| formula | symmetry | theory | volume [Å³ per atom] |
|---|---|---|---|
| potassium cadmium phosphide (KCdP) | #62 | HSE06+D3 | 22.4 |